First-principles data

CuZn3InS5 (space group P1, triclinic) by r2SCAN+rVV10 => conventional cell volume 399.6 Å³, number of formula units Z 2
LiMgGaAlPbBi (space group Pm, monoclinic) by r²SCAN => conventional cell volume (Z = 12) 1732 Å³
TiPt2S6 (space group R-3) by HSE06+D3 => conventional cell volume (hexagonal axes, Z = 3) 527.2 Å³
Ti3MoC4 (space group R-3m, rhombohedral) by optB88-vdW => conventional cell volume (hexagonal axes) 245.5 Å³, number of formula units Z 3
CoSb2S2O4F12 (space group P-1, triclinic) by r2SCAN+U+rVV10 => conventional cell volume (21 atoms) 306.0 Å³, volume per atom 14.57 Å³
AgAlSiTe3Se (space group P1, triclinic) by GGA-PBEsol => conventional cell volume 197.1 Å³, number of formula units Z 1
ThCr2Si2-type SrPd2Sb2 (space group I4/mmm) by r²SCAN => conventional cell volume (Z = 2) 238.1 Å³
PtZnSi2 (space group P-3m1, trigonal) by GGA-PBE => conventional cell volume (Z = 1) 68.86 Å³
platinum diselenide (space group R-3m, rhombohedral) by rVV10 => conventional cell volume (hexagonal axes) 211.2 Å³, number of atoms in the cell 9
CsCl-type LiPd by r²SCAN => conventional cell volume 25.92 Å³, number of formula units Z 1
Zr3As4 (space group I-43d, cubic) by r²SCAN => conventional cell volume 544.8 Å³, number of formula units Z 4
HfZrGa2 (space group C2, monoclinic) by PET-MAD-S 1.6 (machine-learned potential) => conventional cell volume 602.6 Å³, number of formula units Z 8
Sr2CuZn2P3 (space group P6_3/mmc, hexagonal) by r²SCAN => conventional cell volume 329.0 Å³, number of formula units Z 2
A15 niobium-germanium (space group Pm-3n, cubic) by GGA-PBE => conventional cell volume 137.0 Å³, number of formula units Z 2, volume per atom 17.13 Å³
Ag2MnSnS4 (space group I-42m, tetragonal) by GGA-PBEsol => conventional cell volume (Z = 2) 360.5 Å³, volume per atom 22.53 Å³
Be2NbN3 (space group P-3m1, trigonal) by r²SCAN => conventional cell volume 55.38 Å³, number of atoms in the cell 6
Cd2HgZnSe4 (space group Amm2, orthorhombic) by r²SCAN => conventional cell volume 439.1 Å³, number of formula units Z 2
arsenic triselenide (space group Pnma, orthorhombic) by r²SCAN => conventional cell volume 526.7 Å³, number of formula units Z 4
Sn3GeTe4 (space group Amm2) by vdW-DF => conventional cell volume 597.8 Å³, number of formula units Z 2
ordered YAs0.5Sb0.5 (space group P6_3/mmc, hexagonal) by r²SCAN => conventional cell volume 220.3 Å³, number of atoms in the cell 8, volume per atom 27.53 Å³
chromium(III) arsenite (space group P-31c, trigonal) by r2SCAN+U+rVV10 => conventional cell volume (Z = 4) 258.4 Å³
HfNb2C3 (space group P-3m1, trigonal) by LAK => conventional cell volume (Z = 1) 71.95 Å³
TiIrGe (space group F-43m, cubic) by PET-OMAD-S (machine-learned potential) => conventional cell volume (12 atoms) 204.8 Å³
BaMg2MoO6 (space group P-1) by r²SCAN => conventional cell volume 588.8 Å³, number of formula units Z 4
CaCuIn2 (space group Cmcm, orthorhombic) by GGA-PBEsol => conventional cell volume (Z = 4) 344.5 Å³
LiNi7 (space group Fm-3m, cubic) by GGA-PBE => conventional cell volume (Z = 4) 346.6 Å³
CsCl-type potassium hydride by GGA-PBEsol => conventional cell volume (2 atoms) 37.10 Å³, volume per atom 18.55 Å³
WTiSi (space group Pmmn) by SCAN => conventional cell volume 91.56 Å³, number of formula units Z 2
Ni(NO3)2 (space group R-3) by r2SCAN+U+rVV10 => conventional cell volume (hexagonal axes) 943.6 Å³, number of formula units Z 9, volume per atom 11.65 Å³
Rb4CrPtF12 (space group R-3m, rhombohedral) by GGA-PBE => conventional cell volume (hexagonal axes, Z = 3) 1021 Å³, volume per atom 18.91 Å³
GeSiO3 (space group Pm-3m, cubic) by r²SCAN => conventional cell volume (5 atoms) 45.82 Å³, volume per atom 9.164 Å³
Cs8PbSn3Te12 (space group C2, monoclinic) by HSE06+D3 => conventional cell volume 1924 Å³, number of atoms in the cell 48, volume per atom 40.09 Å³